* Cu<sub>2</sub>LuLi<sub>2</sub>Te<sub>4</sub> in P-3m1: Meep, on r²SCAN+D4 extinction ratio of the wire grid at 248 nm 41.8 dB, wire-grid polarizer transmittance at 248 nm 41 %